the AlGaN (Al fraction 0.9375)/AlGaN (Al fraction 0.1875) interface, (0001) orientation, at the in-plane lattice constant of GaN was studied in HSE06 + SOC (remark: this method failed a lab check: barrier for holes), where its valence band offset of Al0.9375Ga0.0625N with respect to Al0.1875Ga0.8125N equals -0.344 eV.
the In0.125Al0.625Ga0.25N/GaN interface, (0001) orientation, at the in-plane lattice constant of GaN was studied in HSE06 + SOC (remark: this method failed a lab check: barrier for holes), where its valence band offset of In0.125Al0.625Ga0.25N with respect to GaN equals -0.261 eV.
the ZnCdS (Zn fraction 0.5625)/GaPSb (Sb fraction 0.4375) interface, (110) orientation, at the in-plane lattice constant of GaAs was studied in HSE06 + SOC, where its valence band offset of Zn0.5625Cd0.4375S with respect to GaP0.5625Sb0.4375 equals -1.814 eV, its calculated band gap of Zn0.5625Cd0.4375S equals 2.556 eV and its calculated band gap of GaP0.5625Sb0.4375 equals 1.209 eV.
the AlN/AlGaN (Al fraction 0.75) interface, (10−10) orientation, at the in-plane lattice constant of AlN was studied in HSE06 + SOC (remark: this method failed a lab check: barrier for holes), where its valence band offset of AlN with respect to Al0.75Ga0.25N equals -0.247 eV.
KTa0.25Nb0.75O3/LaScO3 on NdScO3(001) was studied in a dielectric-dependent hybrid + SOC, where its valence band offset of KTa0.25Nb0.75O3 with respect to LaScO3 equals 0.141 eV, its calculated band gap of KTa0.25Nb0.75O3 equals 2.973 eV and its calculated band gap of LaScO3 equals 6.184 eV.
the PbZrO3/SrSnO3 interface, (001) orientation, at the in-plane lattice constant of PrScO3 was studied in a dielectric-dependent hybrid + SOC, where its valence band offset of PbZrO3 with respect to SrSnO3 equals 1.472 eV, its calculated band gap of PbZrO3 equals 3.365 eV and its calculated band gap of SrSnO3 equals 4.331 eV.
Within HSE06 + SOC, the GaSb/Hg0.3125Zn0.125Cd0.375Mg0.1875Se interface, (110) orientation, at the in-plane lattice constant of GaSb is found to have a valence band offset of GaSb with respect to Hg0.3125Zn0.125Cd0.375Mg0.1875Se of 1.32 eV, a calculated band gap of GaSb of 0.593 eV and a calculated band gap of Hg0.3125Zn0.125Cd0.375Mg0.1875Se of 1.14 eV.
Within a dielectric-dependent hybrid + SOC, K0.5Ag0.5Ta0.25Nb0.75O3/K0.5Ag0.5TaO3 on KTaO3(001) is found to have a valence band offset of K0.5Ag0.5Ta0.25Nb0.75O3 with respect to K0.5Ag0.5TaO3 of 0.143 eV, a calculated band gap of K0.5Ag0.5Ta0.25Nb0.75O3 of 2.794 eV and a calculated band gap of K0.5Ag0.5TaO3 of 3.576 eV.